HfS2 on PtS2 / r2SCAN+rVV10 with HSE06 band edges (remark: this method failed a lab check: barrier for holes) / VBO (PtS2 relative to HfS2) -0.0332 eV
Pd4GeSe8 in R-3m / r²SCAN / resistivity × MFP, worst axis 24.9 ×10⁻¹⁶ Ω m²
Rh2O3(II)-type Al2O3, H(i) / HSE / charge-state transition level (+/−) referenced to the VBM 5.46 eV / charge-state transition level (+/−) under the CBM 2.03 eV
alpha-GeSe in Pnma, +0.5% uniaxial strain along [010] / r2SCAN+rVV10 / longest Se–X distance (X = first-shell neighbor) 2.565 angstrom / average transverse strain -0.240 %
HfPd12Cu6 in R-3 / r²SCAN / volume per atom 14.2 Å3/atom
YPd3Ag2 in Cmmm / r²SCAN / plasma frequency ω_p 4.81 eV / √⟨v_F²⟩ 7.56 ×10⁵ m/s / product of resistivity and mean free path 16.7 ×10⁻¹⁶ Ω m² / minimum plasma frequency 4.11 eV / maximum plasma frequency 5.12 eV / resistivity–mean free path product along the best axis 14.1 ×10⁻¹⁶ Ω m²
Pt4NiAg in P4/mmm, spins alternating (001) planes / BEEF-vdW (remark: doubtful: it includes the strain energy of another functional's geometry) / energy with respect to the ferromagnetically initialized state -8.86 meV per Ni atom
Zr2InGa in P4/mmm / HISS (remark: without LO-TO splitting) / highest-frequency Γ mode without LO–TO splitting 226 cm⁻¹
Chevrel-phase YMo6S8 in R-3 / r²SCAN / elastic stiffness constant C11 131 GPa / elastic stiffness constant C12 54.3 GPa / elastic stiffness constant C13 70.5 GPa / elastic stiffness constant C33 249 GPa / elastic stiffness constant C44 56.6 GPa / elastic stiffness constant C14 18.0 GPa
Ag5Al2 in C2/c / r²SCAN / DOS at the Fermi level 0.26 per eV per atom
AlGaAs (Al content 56.25%)/Al0.9375Ga0.0625As0.6875P0.3125 interface on Al0.75Ga0.25As(001) / HSE06 + spin-orbit coupling / CBO (Al0.9375Ga0.0625As0.6875P0.3125 relative to Al0.5625Ga0.4375As) -0.354 eV / VBO (Al0.5625Ga0.4375As relative to Al0.9375Ga0.0625As0.6875P0.3125) 0.308 eV / theoretical energy gap of Al0.5625Ga0.4375As 1.952 eV / theoretical energy gap of Al0.9375Ga0.0625As0.6875P0.3125 1.907 eV
Sr2YPtO6 in Fm-3m / HSE / theoretical bandgap E_g for a single spin orientation 4.50 eV
Ca2SiO4 in Fddd / HSE / min. optical phonon freq. at Γ (imag. as negative) 117.0 cm⁻¹
Ca4Se3S in P4/mmm, at 300 K / r2SCAN+rVV10 / lattice thermal conductivity 13 W m-1 K-1 / lattice thermal conductivity κ_l in the absence of isotopic disorder 14 W m-1 K-1 / phonon thermal conductivity for a grain size of 100 nm 7.5 W m-1 K-1 / lattice heat diffusivity 8.3 mm²/s / constant-volume heat capacity 1.56 MJ/(m³ K) / C_v-weighted anharmonic phonon linewidth as % of frequency 0.84
As4Se3 in R-3m, +1.5% uniaxial strain along [1-100] / BEEF-vdW / E_strain 1.205 meV atom⁻¹ / axial stress under uniaxial loading (tensile positive) 1.041 GPa
CuPt-ordered AlGaAs2 in R3m / GGA-PBEsol / theoretical electronic band gap 0.81 eV
Sr2Sc2(B2O5)(BO3)2 in P-1, O vacancy, site 2i at 0.04 0.24 0.56 / r2SCAN with HSE06 band edges / E_ZPL (hole capture, initial charge 0) 3.49 eV / Franck–Condon relaxation energy on hole trapping by the 0 charge state 1.57 eV / ⟨ħω⟩ (h⁺ capture, initial q = 0) 88 meV / lower bound on the Huang–Rhys factor S for hole capture in charge state 0 17.7 / classical barrier for nonradiative hole capture in charge state 0 0.59 eV / free-to-bound emission peak (radiative hole capture, initial q = 0) 1.92 eV
CaScZr2N4 in Imma / r²SCAN / Ca 3d projected DOS at the Fermi level (states/eV per Ca atom) 0.10 / Sc 3d projected DOS at the Fermi level (states/eV per Sc atom) 0.29 / Zr 4d projected DOS at the Fermi level (states/eV per Zr atom) 0.30 / N 2p projected DOS at the Fermi level (states/eV per N atom) 0.058
C12H10Cl2N6S2Zn in C2/c / r2SCAN+rVV10 / CBM effective mass 4.50 mₑ
Pd12GaSn3 in P4/mmm / r²SCAN / volume per atom 15.7 Å3/atom
CdZn3Te4 in P-43m / r²SCAN / powder SHG coefficient 48.2 pm/V / d_max for E(2ω) ∥ E(ω) 65.8 pm/V / optical index n 2.789 / Miller δ 0.155 pm/V
Sc12IrIn3 in P4/mmm / r²SCAN / μ_Ir 0.04 μB
TaClF8 in Pcca / r2SCAN+rVV10 / conduction-band effective mass along a 5.0 mₑ / effective electron mass in the c direction 6.6 mₑ
Ca2MgS3 in P-3m1 / GGA-PBEsol / harmonic mean of the directional hole effective masses 0.502 mₑ / Hill-averaged shear modulus G_H 42.49 GPa / aggregate Young's modulus Y (VRH) 105.0 GPa / C11 119.1 GPa / C12 38.43 GPa